Calculated properties

K3LiIrO4 in C2/c, at 300 K by r2SCAN -> median speed of heat-carrying phonons along the highest-κ direction 2.0 km/s, median lifetime of heat-carrying phonons along the direction of highest thermal conductivity 2.7 ps
VNaO2 in C2/m by r2SCAN -> mean-field ordering temperature 364 K
Hf3O4H4 in Pmmn by r2SCAN -> computed electronic band gap 2.7 eV
CoRuIr in Imm2 by r2SCAN -> density of states at the Fermi level with spin-orbit coupling 1.03 per eV per atom, atomisation energy per atom including spin-orbit effects 5.63 eV atom⁻¹
CrNdGe3 in P63/mmc by r2SCAN -> volume-normalized absorption cross section of a small nanosphere in water (400–700 nm) 9.7 μm²/μm³, volume-normalized absorption cross section of a small nanosphere in water (700–1350 nm) 3.2 μm²/μm³
CrAgO4 in Cmcm by r2SCAN (remark: has imaginary modes; without LO-TO splitting) -> highest phonon wavenumber at q = 0 (without LO–TO splitting) 887 cm⁻¹
InPt4Sr2Sb3 in P-4m2 by r2SCAN -> position of the reflectivity dip 410 nm, reflectance at the dip 33 %
AlLuB2O6 in R-3 by r2SCAN -> ΔEf -3.2 eV atom⁻¹